Simulation summary

r²SCAN run on Gd5Si3/Si(111) Schottky junction, with Cl segregated at the interface finished: interface energy = -0.78 J/m2
r²SCAN run on Nb5Si3 on AlN(10-10) finished: interface energy = 2.62 J/m2
r²SCAN run on Y3Ge5/ZnTe(110) Schottky junction finished: interface energy = -0.13 J/m2
r²SCAN run on NbCr2 on AlGaN2(000-1) finished: interface energy = 1.33 J/m2
r²SCAN run on TaSi2 on Si(110), with segregated Sc finished: interface energy = 1.04 J/m2
r²SCAN run on PdSi/InAlAs2(001) Schottky junction finished: interface energy = 0.667 J/m2
r²SCAN run on ScGa2 on InAlP2(110) finished: interface energy = 0.49 J/m2
r²SCAN run on Ru/InAs(100) Schottky junction finished: interface energy = 1.24 J/m2
r²SCAN run on ZrGa2/SiGe(110) Schottky junction finished: interface energy = 0.61 J/m2
r²SCAN run on LaC2/Si(111) Schottky junction finished: interface energy = 0.07 J/m2
r²SCAN run on Zr2Ga/Ge(100) Schottky junction finished: interface energy = -0.41 J/m2
r²SCAN run on Hf/AlSb(001) Schottky junction finished: interface energy = 0.31 J/m2
r²SCAN run on MgIn/Si(111) Schottky junction finished: interface energy = 0.45 J/m2
r²SCAN run on Rh3Se8 on c-BN(001) finished: interface energy = 4.76 J/m2
r²SCAN run on Al/Ga2AsSb(001) Schottky junction finished: interface energy = 0.73 J/m2
r²SCAN run on TaSi2/Si(100) Schottky junction, with Sb segregated at the interface finished: interface energy = 1.61 J/m2
r²SCAN run on LaB6/O-terminated diamond(111) Schottky junction finished: interface energy = -6.52 J/m2
r²SCAN run on ScRh/H-terminated diamond(111) Schottky junction finished: interface energy = 0.74 J/m2
r²SCAN run on TaNi2 on O-terminated diamond(001) finished: interface energy = -3.68 J/m2
r²SCAN run on IrSi/Si(111) Schottky junction, with Sb segregated at the interface finished: interface energy = 0.96 J/m2
r²SCAN run on TiRu/α-Ga2O3(11-20) Schottky junction finished: interface energy = -2.45 J/m2
r²SCAN run on ScAu on GaN(0001) finished: interface energy = 0.27 J/m2
r²SCAN run on ErAs/CdSe(10-10) Schottky junction finished: interface energy = -0.581 J/m2
r²SCAN run on PtTe/AlGaAs2(001) Schottky junction finished: interface energy = 0.66 J/m2
r²SCAN run on Ti3Ir/Si(110) Schottky junction finished: interface energy = -0.28 J/m2
r²SCAN run on TaNi2Ga/AlN(000-1) Schottky junction finished: interface energy = 2.23 J/m2
r²SCAN run on Ru/CdSe(0001) Schottky junction finished: interface energy = 1.49 J/m2
r²SCAN run on In/ZnTe(001) Schottky junction finished: interface energy = 0.13 J/m2
r²SCAN run on α-FeSi2/AlN(10-10) Schottky junction finished: interface energy = 2.53 J/m2
r²SCAN run on WIr3/AlGaN2(000-1) Schottky junction finished: interface energy = 2.62 J/m2
r²SCAN run on PtSn/In2AsP(001) Schottky junction finished: interface energy = 0.87 J/m2
r²SCAN run on Y3Si5/Cd2SeTe(110) Schottky junction finished: interface energy = -0.30 J/m2